Computed values

BiLaNa<sub>2</sub>S<sub>4</sub> (P2/m) | GGA-PBEsol | cell volume (8 atoms) 193.0 Å³
MoW<sub>3</sub>S<sub>4</sub>Se<sub>4</sub> (Cm) | SevenNet-l3i5+D3(BJ) (machine-learned potential) | cell volume V 443.3 Å³ | number of formula units Z 2
ZnCd<sub>3</sub>S<sub>2</sub>Te<sub>2</sub> (P3m1) | GGA-PBEsol | unit cell volume 220.5 Å³ | number of formula units Z 1 | volume per atom 27.56 Å³
MgZn3S4 (P3m1) | PET-OMat-S (machine-learned potential) | cell volume 167.3 Å³ | number of formula units Z 1
Li2SnPbSe3 (Cm) | DFT-LDA | volume of the unit cell (14 atoms) 319.6 Å³
CoPt<sub>2</sub>W (Cmcm) | DFT-LDA | cell volume 217.3 Å³ | number of formula units Z 4 | volume per atom 13.58 Å³
Co<sub>4</sub>N (Pm-3m) | DFT-LDA | unit cell volume 47.80 Å³ | number of atoms in the cell 5
Ga<sub>12</sub>PdY<sub>3</sub> (P4/mmm) | r²SCAN | cell volume V 294.6 Å³ | number of atoms in the cell 16
Cu<sub>2</sub>NCl (C2) | GGA-PBE | conventional cell volume (8 atoms) 118.5 Å³
CrWSb4 (I422) | MACE-MPA-0 (machine-learned potential) | volume of the conventional unit cell (Z = 2) 252.8 Å³
C<sub>18</sub>H<sub>16</sub>Cl<sub>2</sub>N<sub>4</sub>O<sub>2</sub>S<sub>2</sub> (P-1) | r2SCAN+rVV10 | cell volume V (Z = 1) 459.4 Å³
TaH<sub>6</sub>C<sub>2</sub>O<sub>2</sub>Br<sub>3</sub> (P-1) | r2SCAN+rVV10 | unit-cell volume 404.3 Å³ | number of atoms in the cell 28
Pt2S3Se (Pm) | rev-vdW-DF2 | volume of the conventional unit cell 112.8 Å³ | number of formula units Z 1
MnAu2Zn2 (C2/m) | r²SCAN | cell volume 156.1 Å³ | number of atoms in the cell 10
UAuSe (I4/mmm) | GGA-PBE | cell volume V 276.1 Å³ | number of atoms in the cell 12
In<sub>3</sub>Ga<sub>2</sub>As<sub>5</sub> (R3m) | r2SCAN+D3(BJ) | conventional cell volume (hexagonal axes) 774.3 Å³ | number of formula units Z 3
Hf<sub>2</sub>CaBa<sub>3</sub>S<sub>8</sub> (P-3m1) | HSE | volume of the unit cell 415.2 Å³ | number of atoms in the cell 14
AuRuTa<sub>2</sub> (Pmma) | r²SCAN | volume of the conventional unit cell (Z = 8) 532.5 Å³
RbK4CuSb2 (R-3m) | HSE | volume of the conventional unit cell (hexagonal axes) 889.4 Å³ | number of formula units Z 3
Al<sub>2</sub>AgKCl<sub>8</sub> (I-4) | r2SCAN+rVV10 | cell volume 595.4 Å³ | number of atoms in the cell 24
Fe<sub>13</sub>Mn<sub>3</sub> (Amm2) | r²SCAN | cell volume 386.6 Å³ | number of atoms in the cell 32
Rb2AgTaTe4 (Fddd) | r2SCAN+rVV10 | unit cell volume 2399 Å³ | number of formula units Z 8
Hg2Cd3Te5 (R3m) | WC | volume of the conventional unit cell (hexagonal axes) 1038 Å³ | number of formula units Z 3 | volume per atom 34.61 Å³
Al<sub>3</sub>Co<sub>4</sub>Si (Im-3m) | GGA-PBEsol | cell volume V 175.9 Å³ | number of formula units Z 2
LuEr<sub>2</sub>C<sub>2</sub> (P-3m1) | r²SCAN | cell volume (10 atoms) 190.5 Å³
NbCu<sub>3</sub>Se<sub>2</sub>S<sub>2</sub> (Cmm2) | r²SCAN | unit cell volume (16 atoms) 346.1 Å³ | volume per atom 21.63 Å³
K2TlAsF6 (R3) | SevenNet-l3i5 (machine-learned potential) | unit cell volume (hexagonal axes) 593.0 Å³ | number of atoms in the cell 30
BaSr2Sn3O9 (P-3m1) | MACE-MPA-0 (machine-learned potential) | unit cell volume (15 atoms) 212.1 Å³
Mo<sub>3</sub>NbS<sub>7</sub>Se (P3m1) | PBE+D3(BJ) | unit cell volume 214.3 Å³ | number of atoms in the cell 12
CuW<sub>3</sub> (Pm-3n) | EAM (force field) | volume of the conventional unit cell 125.8 Å³ | number of formula units Z 2
Hf2Ag (I4/mmm) | r²SCAN | unit cell volume (Z = 2) 122.1 Å³
InPt<sub>2</sub>Y<sub>2</sub> (P4/mbm) | r2SCAN+SOC | cell volume (Z = 2) 219.2 Å³